Calculations on Sr2ZnTeO6 (C2/m) with r2SCAN+rVV10 yield a cell volume V (20 atoms) of 248.8 Å³.

Calculations on GdPdCd (P-62m, no. 189) with r²SCAN yield a cell volume V (9 atoms) of 197.7 Å³.

Calculations on Br (Cmce, no. 64) with HSE06+D3 yield a cell volume V (8 atoms) of 286.5 Å³.

With SevenNet-l3i5 (machine-learned potential), we obtain for WMo2 (Fd-3m, no. 227) a cell volume V of 398.4 Å³ and a number of formula units Z of 8.

With MACE-MPA-0 (machine-learned potential), we obtain for La2LuAlS6 (R3) a cell volume V (hexagonal axes) of 702.2 Å³ and a number of atoms in the cell of 30.

Calculations on AgBiP2S6 (P-1, no. 2) with r2SCAN0 yield a cell volume V (Z = 2) of 461.0 Å³ and a volume per atom of 23.05 Å³.

With r²SCAN, we obtain for Zn2MoO4(SeO3) (P21, no. 4) a cell volume V (22 atoms) of 306.0 Å³.

Calculations on PbBi6Te10 (R-3m, no. 166) with r2SCAN+rVV10 yield a cell volume V (hexagonal axes, Z = 3) of 1779 Å³ and a volume per atom of 34.88 Å³.